DFT results

Calculations on Pd5Ag (P4/mmm) with EAM (force field) yield a conventional cell volume (6 atoms) of 90.43 Å³.
Calculations on rhombohedral perovskite BiAlO3 with MACE-MPA-0+D3(BJ) (machine-learned potential) yield a conventional cell volume (hexagonal axes, Z = 6) of 337.9 Å³.
Calculations on Ta4Ge3P (R-3m) with GGA-PBEsol yield a conventional cell volume (hexagonal axes, Z = 3) of 410.8 Å³.
With rev-vdW-DF2, we obtain for monoclinic PbSnO3 (#12) a conventional cell volume (Z = 4) of 313.1 Å³ and a volume per atom of 15.65 Å³.